Simulation summary

At the r2SCAN+U+rVV10 level, (VO)2(SeO3)2·5H2O (space group C2/c, no. 15) shows a bulk over shear modulus of 2.24, a longitudinal sound speed of 4.54 km/s, a transverse sound speed of 2.41 km/s, a mean sound speed of 2.69 km/s, a Debye temperature of 372 K and a minimum lattice thermal conductivity of 1.1 W/(m K).
According to r2SCAN + SOC, AgCdInSe3 (space group Cm, no. 8) (remark: The undoped crystal's own electrons and holes change the coefficient by 10 μV/K or more up to 10¹⁸ per cm³ at 300 K, up to 10¹⁹ at 600 K and up to 10²⁰ at 900 K, and the second set's often at heavier doping and lower temperature too. Those values, of which some even have their sign reversed, hang on the gap, and on giving electrons and holes the same relaxation time. r2SCAN usually makes a gap too narrow. HSE06 gives these bands a gap of 0.71 eV) has a undoped Seebeck coefficient with scattering by density of states (300 K) of -278 μV/K, a undoped Seebeck coefficient with scattering by density of states (600 K) of -136 μV/K and a undoped Seebeck coefficient with scattering by density of states (900 K) of -99 μV/K.